Simulation summary

Within r2SCAN+rVV10 with HSE06 band edges, F-43m AlP(111)A on P63/mmc BaAgP(0001) is found to have a valence-band edge of AlP above that of BaAgP of -2.07 eV and a conduction-band edge of AlP above that of BaAgP of -0.543 eV.

olivine-type cobalt(III) phosphate was studied in r2SCAN+U, where its net spin moment equals 0.00 Bohr magnetons per atom.

CaMgPd2Ga2 (No. 164) was studied in r²SCAN, where its elastic constant C11 equals 158 GPa, its elastic constant C12 equals 71.2 GPa, its elastic constant C13 equals 41.3 GPa, its elastic constant C33 equals 82.9 GPa, its elastic constant C44 equals 25.4 GPa and its elastic constant C14 equals 11.4 GPa.

Within r²SCAN, lithium hexahydridoplatinate(IV) (Li2PtH6) (No. 225) (uniaxial [110] strain of +2%) is found to have a volume of 8.3 Å³/atom.

Ba2Pd4Bi3As (No. 115) was studied in r2SCAN+rVV10, where its interband imaginary permittivity ε″ at 3 eV equals 8.9 and its interband imaginary permittivity ε″ at 5 eV equals 7.0.

Within r2SCAN+rVV10, Cu (111) (Fm-3m) covered by AuSn4 (001) (Ccce) is found to have a work per unit area to separate the interface into two free surfaces of 2.01 J/m2, a shortest film–substrate distance of 2.58 Å and a contact potential difference Φ(AuSn4) − Φ(Cu) of -0.597 eV.

Li2TaBiO6 (R3) was studied in SevenNet-0 (machine-learned potential), where its C44 equals 70.71 GPa, its VRH Poisson's ratio equals 0.224, its longitudinal wave speed cL in a polycrystal equals 4.874 km/s, its polycrystalline shear wave velocity equals 2.907 km/s and its ΘD (elastic) equals 424.9 K.

Within r2SCAN+U, a (010) slab of groatite (NaCaMn2(HPO4)2(PO4)) (top layer Na, then half a layer of H4O4 and 2 O) is found to have a surface energy of 0.63 J/m2.

Mg2ScSn (P4/mmm) (at 4 GPa) was studied in HISS, where its volume equals 20.4 Å³/atom.

Within PBEsol with the coupling to phonons, Er3Ni2Ga4 (No. 12) is found to have a linear specific heat coefficient of 23.41 mJ/(mol K²).

Within r2SCAN+rVV10, NaTl5Cl6 (No. 12) is found to have a volume of 30.0 Å³/atom.

bismuth niobium titanium oxide glass (Bi0.68Nb0.2Ti0.12O1.76) was studied in r2SCAN+rVV10 (remark: a learned potential made the glass), where its average Born effective charge of Bi equals 4.21 e, its average Born effective charge of Nb equals 5.80 e, its average Born effective charge of O equals -2.61 e and its average Born effective charge of Ti equals 4.90 e.